First-principles data

We ran PBEsol+DMFT on Nb5Cr4Fe (P4/mmm) and found that its Sommerfeld coefficient γ is 24.66 mJ/(mol K²).

When orthorhombic Ga2MoTi3 (Cmmm, #65) is calculated with r2SCAN, harmonic, at constant volume, the constant-volume heat capacity at 298 K (r2SCAN, harmonic approximation) is 136.8 J/(mol K).